Simulation summary

Task: estimate the HSE06 result for a-Ga$_{14}$Sb$_{6}$Te$_{46.4}$Se$_{33.6}$ (remark: a learned potential made the glass).
Answer: computed bandgap without tail states 1.309 eV